CaGeTe2 (R-3m) by HSE06, of the electrons alone, at long wavelengths → birefringence 0.466, refractive index 3.381
LaYNi2Si2 (P-3m1) by r2SCAN → interband ε2 (3 eV) 7.8, interband ε2 (5 eV) 7.1
smithsonite (zinc carbonate) (R-3c) by TPSS → calculated band gap 3.93 eV
BaYbCdSb2 (Cmc21) by r2SCAN+rVV10 → interband ε2 (3 eV) 15, interband ε2 (5 eV) 6.9